Calculated properties

Task: estimate the PBEsol result for Co2 Pd1 S4 [R3m, no. 160].
Answer: shear elastic modulus 42 GPa and E-modulus 115 GPa

Q: What does r²SCAN give for As2 Be3 Se2 Si1 [Pmc21, no. 26]?
A: The shear elastic modulus is 59 GPa and the E-modulus is 143 GPa.

Q: What does r²SCAN give for Pt1 Rh2 Zn4 [I4/mmm, no. 139]?
A: The shear elastic modulus is 74.0 GPa, the E-modulus is 193 GPa, the Poisson's ratio is 0.30, the density ρ is 10.5 g/cm³, the B is 164 GPa and the universal anisotropy index (5G_V/G_R + K_V/K_R − 6) is 0.45.

Task: estimate the r²SCAN result for B4 Cr3 [Immm, no. 71] (NM calculation).
Answer: shear elastic modulus 229 GPa and E-modulus 552 GPa

Task: estimate the r²SCAN result for Al1 Ga2 Pd1 Y1 [I-4m2, no. 119].
Answer: shear elastic modulus 48.7 GPa, E-modulus 127 GPa, Poisson's ratio 0.30, density ρ 6.63 g/cm³, B 105 GPa and universal anisotropy index (5G_V/G_R + K_V/K_R − 6) 0.08

Q: What does r²SCAN give for Ag2 Al1 As4 In1 K4 [C2/m, no. 12]?
A: The shear elastic modulus is 16 GPa and the E-modulus is 41 GPa.

Q: What does r²SCAN give for Ga1 Rh1 Sr1 [P4/nmm, no. 129]?
A: The shear elastic modulus is 29.3 GPa, the E-modulus is 70.8 GPa, the Poisson's ratio is 0.21, the density ρ is 6.02 g/cm³, the B is 33.4 GPa and the universal anisotropy index (5G_V/G_R + K_V/K_R − 6) is 1.5.

Task: estimate the r²SCAN result for Eu2 O11 Te4 [C2/c, no. 15].
Answer: shear elastic modulus 35.7 GPa, E-modulus 87.5 GPa, Poisson's ratio 0.22, density ρ 6.41 g/cm³, B 49.1 GPa and universal anisotropy index (5G_V/G_R + K_V/K_R − 6) 0.94